Simulation summary

Crystal	Symmetry	System	Theory	Remark	Result
V2RuN	P63/mmc	-	r²SCAN	-	shear modulus of elasticity 143 GPa; modulus of elasticity 368 GPa; Poisson's ratio ν 0.29; mass per unit volume 8.10 g/cm3; bulk modulus (K) 289 GPa; Ranganathan–Ostoja-Starzewski anisotropy index 0.37
LaMo2B6	No. 71	-	r²SCAN	-	shear modulus of elasticity 162 GPa; modulus of elasticity 396 GPa; Poisson's ratio ν 0.22; mass per unit volume 6.80 g/cm3; bulk modulus (K) 236 GPa; Ranganathan–Ostoja-Starzewski anisotropy index 0.42
As20Te53S27 glass (at.%)	-	-	r2SCAN+rVV10	a learned potential made the glass	static permittivity εs 31.6
CdGa2GeAs4	I-42m	temperature: 300	Boltzmann equation in r2SCAN+rVV10	-	r²SCAN+rVV10 κl,avg at T = 300 K 12.8 W/(m·K); lowest principal lattice thermal conductivity at 300 K from the phonon Boltzmann equation with r2SCAN force constants 12.13 W/(m·K); ratio of maximum to minimum directional lattice thermal conductivity at 300 K from the Boltzmann transport equation with the r2SCAN functional 1.09; average frequency-normalised phonon linewidth at 300 K (Boltzmann transport, r2SCAN) 0.84 %; r2SCAN BTE coherent share of κ_lat at 300 K 0.88 %
Ca2Ag4Zn3Ga	No. 115	-	r²SCAN	-	mean Bader basin volume V_Bader of Ca 15.0 Å^3; mean Bader basin volume V_Bader of Ag 24.3 Å^3; mean Bader basin volume V_Bader of Zn 18.6 Å^3; mean Bader basin volume V_Bader of Ga 19.8 Å^3
BaSi2P2	No. 105	-	r2SCAN + spin-orbit coupling	The undoped crystal's own electrons and holes change the coefficient by 10 μV/K or more up to 10¹⁸ per cm³ at 900 K, and the second set's often at heavier doping and lower temperature too. Those values hang on the gap, and on giving electrons and holes the same relaxation time. r2SCAN usually makes a gap too narrow. HSE06 gives these bands a gap of 1.33 eV	ratio of electrical conductivity to relaxation time at 600 K without doping 0.00052 ×10¹⁸ per Ω m s; ratio of electrical conductivity to relaxation time at 900 K without doping 0.021 ×10¹⁸ per Ω m s
CrTh2N4	No. 139	-	PBEsol+DMFT at 600 K	-	relative DMFT spectral weight of the magnetic ions at the poorer gap edge (taken as 0 for no gap or a gap set by a wide band) 0.00 %
Al4CO4	Cmc21	-	r²SCAN	-	mean Bader basin volume V_Bader of Al 4.0 Å^3; mean Bader basin volume V_Bader of C 26.4 Å^3; mean Bader basin volume V_Bader of O 17.2 Å^3
LaFeGe3	I4mm	-1.5% biaxial strain in the (001) plane	GGA-PBEsol	-	near-Fermi-level density of states (DOS, window half-width ≈ 0.2 eV) 0.474 states/eV per atom; energy relative to the unstrained structure 5.307 meV/atom; direction-averaged in-plane stress σip (positive for tension) -3.220 GPa
Y2SiGe	C2/m	2 + 2 superlattice	r²SCAN	-	near-Fermi-level density of states (DOS, window half-width ≈ 0.4 eV) 0.469 states/eV per atom
Bi2O2(SO3)	No. 1	-	r²SCAN	signs depend on the cell's orientation	Pockels coefficient r13 3.29 pm/V; Pockels coefficient r53 -2.46 pm/V; Pockels coefficient r12 2.34 pm/V; Pockels coefficient r62 -2.24 pm/V; Pockels coefficient r32 1.98 pm/V; Pockels coefficient r33 -1.56 pm/V
CsCuTeS7	C2	-	r2SCAN+rVV10	-	formation energy -0.3 eV per atom
(0001) SbTe3 surface	No. 164	-	r2SCAN+rVV10	-	vacuum work function 5.2 eV
BiPdTe	P213	(110) surface, ending in Bi over BiPd2Te	r2SCAN+rVV10	-	surface energy per unit area 0.8 J m⁻²
Hf2Ni12P7	No. 174	-	r²SCAN	-	number of 5d electrons per hafnium atom in filled states 3.3; occupied Hf 5d band center relative to the Fermi level -3.59 eV; number of 3d electrons per nickel atom in filled states 8.8; occupied Ni 3d band center relative to the Fermi level -2.66 eV; number of 3p electrons per phosphorus atom in filled states 3.8; occupied P 3p band center relative to the Fermi level -5.83 eV
CoInTeO6	No. 149	electron transport	r2SCAN+U + spin-orbit coupling	-	highest power factor normalised by the relaxation time at 600 K with a Seebeck coefficient of magnitude no less than 100 microvolts per K 6.5 ×10¹⁰ W/(m K² s); highest power factor normalised by the relaxation time at 900 K with a Seebeck coefficient of magnitude no less than 100 microvolts per K 12 ×10¹⁰ W/(m K² s)
Th2Cu4GaSi3	No. 115	-	r²SCAN	-	interband ε2 at 3 eV 16; interband ε2 at 5 eV 9.7
LiH2SeI	No. 51	-	r2SCAN+rVV10	-	in-plane me* 0.89 m0; electron DOS mass mde 0.62 m0; Nc at 300 K 1.2e+19 per cm³; spacing of the two lowest CBs 0.14 eV; effective mass (holes) 1.1 m0; in-plane effective mass of holes 1.3 m0
ordered Mg0.25Hg0.25Cd0.5Se	No. 121	-	r2SCAN+rVV10 and r2SCAN	signs depend on the cell's orientation	piezo coefficient d14 11.7 pC/N; piezo coefficient d36 11.1 pC/N
ScCu2GaO4	No. 164	-	DD-RSH-CAM	-	calculated smallest valence-to-conduction band gap at the same k-point 4.799 eV
Hf3MnCo2	No. 123	-	r²SCAN	-	EFG tensor eigenvalue Vzz for Mn 2.02 ×10²¹ V/m²; ηQ(Mn) 0.00; magnitude of the Mn quadrupole coupling constant 16.1 MHz; highest nuclear quadrupole resonance frequency of manganese 4.82 MHz; EFG tensor eigenvalue Vzz for Co -1.31 ×10²¹ V/m²; ηQ(Co) 0.00
monoclinic potassium hexabromotellurate	No. 14	-	r2SCAN+rVV10	-	shear modulus of elasticity 5.7 GPa; modulus of elasticity 15.1 GPa; Poisson's ratio ν 0.33; mass per unit volume 3.83 g/cm3; bulk modulus (K) 14.7 GPa; Ranganathan–Ostoja-Starzewski anisotropy index 1.1
U2IrC2	No. 139	-	r²SCAN	-	calculated band gap 0.0 eV
PdCu2Au3In3	No. 189	-	r²SCAN	-	number of 4d electrons per palladium atom in filled states 9.4; occupied Pd 4d band center relative to the Fermi level -3.54 eV; number of 3d electrons per copper atom in filled states 9.8; occupied Cu 3d band center relative to the Fermi level -2.88 eV; number of 5d electrons per gold atom in filled states 9.7; occupied Au 5d band center relative to the Fermi level -4.94 eV